Computed values

Calculations on V2AlC (vanadium aluminum carbide) (R3m) with DFT (r2SCAN) yield a λ at the reflectance dip of 440 nm and a reflectivity at the dip of 42 %. Calculations on Au4BaSr2 (I-42d) with DFT (r2SCAN) yield a λ at the reflectance dip of 600 nm and a reflectivity at the dip of 24 %. Calculations on AuGa (Cmcm) with DFT (r2SCAN) yield a λ at the reflectance dip of 660 nm and a reflectivity at the dip of 55 %. Calculations on F6RbZn2 (P-31m) with DFT (r2SCAN) yield a λ at the reflectance dip of 640 nm and a reflectivity at the dip of 11 %. With DFT (r2SCAN), we obtain for AuBa2Ge3Pt4 (P-4m2) a λ at the reflectance dip of 460 nm and a reflectivity at the dip of 40 %. With r²SCAN+U, we obtain for quadruple perovskite SmCu3Mn4O12 (Im-3) a λ at the reflectance dip of 580 nm and a reflectivity at the dip of 21 %. With DFT (r2SCAN), we obtain for Ir4MgY (F-43m) a λ at the reflectance dip of 740 nm and a reflectivity at the dip of 62 %. With DFT (r2SCAN), we obtain for Ag3La4Ni2 (P2/m) a λ at the reflectance dip of 420 nm and a reflectivity at the dip of 42 %. With DFT (r2SCAN), we obtain for NRh2Zr4 (Fd-3m) a λ at the reflectance dip of 490 nm and a reflectivity at the dip of 42 %. With DFT (r2SCAN), we obtain for GaRh4Zn2Zr (P4/mmm) a λ at the reflectance dip of 650 nm and a reflectivity at the dip of 48 %. With DFT (r2SCAN), we obtain for AuCa4Mg3 (P4/mmm) a λ at the reflectance dip of 540 nm and a reflectivity at the dip of 53 %. With DFT (r2SCAN), we obtain for ordered MnGa0.5Al0.5 (Pmmm) a λ at the reflectance dip of 430 nm and a reflectivity at the dip of 44 %. With DFT (r2SCAN), we obtain for Ba3Au (P4/mmm) a λ at the reflectance dip of 740 nm and a reflectivity at the dip of 49 %. With DFT (r2SCAN), we obtain for Ag2BaIn4Pt (R-3m) a λ at the reflectance dip of 390 nm and a reflectivity at the dip of 52 %. With DFT (r2SCAN), we obtain for Ag2Ba2Na (P4/mbm) a λ at the reflectance dip of 510 nm and a reflectivity at the dip of 41 %. With DFT (r2SCAN), we obtain for CuIrTa (Imm2) a λ at the reflectance dip of 570 nm and a reflectivity at the dip of 48 %. Calculations on Pt5RhW2 (Amm2) with DFT (r2SCAN) yield a λ at the reflectance dip of 520 nm and a reflectivity at the dip of 58 %. With DFT (r2SCAN), we obtain for Ga8La2Pd (P4/mmm) a λ at the reflectance dip of 690 nm and a reflectivity at the dip of 67 %. Calculations on Nb4S8Sc (P63/mmc) with DFT (r2SCAN) yield a λ at the reflectance dip of 530 nm and a reflectivity at the dip of 33 %. Calculations on PdRu2Ta (P4/mmm) with DFT (r2SCAN) yield a λ at the reflectance dip of 740 nm and a reflectivity at the dip of 56 %. With DFT (r2SCAN), we obtain for Ga3Nb12Si (Pmmm) a λ at the reflectance dip of 460 nm and a reflectivity at the dip of 52 %. Calculations on Cu2GePdSe4 (I-42m) with DFT (r2SCAN) yield a λ at the reflectance dip of 450 nm and a reflectivity at the dip of 19 %. With DFT (r2SCAN), we obtain for SbSn5 (P6/mmm) a λ at the reflectance dip of 630 nm and a reflectivity at the dip of 77 %. Calculations on PdS5Ta2 (C2/m) with DFT (r2SCAN) yield a λ at the reflectance dip of 580 nm and a reflectivity at the dip of 29 %.